First-principles data

HSE06 gives AgZn2InS4 (space group I-42m) a calculated VBM–CBM gap of 2.21 eV. Measurements on Ag0.5In0.5ZnS2 (alloy) find an optical gap of 1.95 eV (solid solution of ZnS and AgInS2).
HSE06 gives SrMo4O12 (space group Im-3m) a calculated VBM–CBM gap of 0.00 eV.
HSE06 predicts that CuMg3O4 (space group Pm-3m) has a calculated VBM–CBM gap of 0.63 eV.
HSE06 predicts that ordered Rb$_{0.5}$K$_{0.5}$ZnP (space group #164) has a calculated VBM–CBM gap of 1.63 eV.
PBEsol+DMFT predicts that InMnF$_{3}$ (space group #12) (remark: not the ground state) has a calculated VBM–CBM gap of 3.15 eV.
r2SCAN predicts that CuSnZn2O4 (space group P2/m) has a calculated VBM–CBM gap of 0.00 eV.
LDA gives Ta$_{2}$W$_{3}$Ti$_{2}$ (space group #166) (on the lattice of Ta2W3Mo2) a calculated VBM–CBM gap of 0.00 eV.
HSE06 gives MgZr$_{3}$Ir$_{2}$NiGa$_{2}$ (space group #38) a calculated VBM–CBM gap of 0.00 eV.
r2SCAN gives H$_{3}$PO$_{4}$ (space group #14) a calculated VBM–CBM gap of 6.68 eV.
HSE06 predicts that Pt6InSi (space group P4/mmm) has a calculated VBM–CBM gap of 0.00 eV.
HSE06 predicts that ZnReCl$_{6}$ (space group #163) has a calculated VBM–CBM gap of 2.82 eV.
HSEsol predicts that Sc$_{5}$AuAl$_{4}$ (space group #123) has a calculated VBM–CBM gap of 0.00 eV.